monoclinic Bi₃InS₆ (space group Cm, no. 8), Sb-for-Bi substitution (site 3 of 3), 1 in 9 by rev-vdW-DF2 (remark: doubtful: it includes the strain energy of another functional's geometry) → substitution energy E_sub 0.28 eV
monoclinic Bi₂Se₃O₁₀ (space group C2/c, no. 15), Au-for-Se substitution (4-fold site), 1 in 6 by r2SCAN → substitution energy E_sub 6.15 eV
Ti4Pd (space group I4/mmm), Nb substituting for Ti (next to 1 Pd and 13 Ti), 1 in 20 by PET-OMat-S (machine-learned potential) → substitution energy E_sub -0.01 eV
orpiment (As2S3) (space group P21/c), Bi substituting for As (site 2 of 2), 1 in 16 by rVV10 → substitution energy E_sub -0.24 eV